ZnAl (space group Cm)
functional: r²SCAN
remark: metallic, and in good metals electrons carry most of the heat
electron thermal conductivity k_e at 300 K (WF law): 170 W/(m·K)
bulk modulus divided by modulus of rigidity: 2.83
longitudinal sound velocity: 5.11 km s⁻¹
transverse acoustic velocity: 2.51 km s⁻¹
average elastic wave velocity v_m: 2.82 km s⁻¹
θ_D: 338 K
minimum lattice thermal conductivity κ_min: 0.92 W/(m·K)

D019 Ti₃In (space group P6₃/mmc), for T = 300 K
functional: r²SCAN
remark: metallic, and in good metals electrons carry most of the heat; the lattice part leaves out scattering by electrons, so may be too high
electron thermal conductivity k_e at 300 K (WF law): 10 W/(m·K)
lattice thermal conductivity κ_L: 9.1 W/(m·K)
lattice contribution to thermal conductivity in the isotopically pure limit: 9.4 W/(m·K)
κ_L at 100 nm grain size: 6.5 W/(m·K)
thermal diffusivity of the lattice: 4.2 mm²/s
heat capacity at constant volume (C_v): 2.16 MJ/(m³ K)
heat-capacity-weighted anharmonic phonon linewidth as a percentage of frequency: 0.67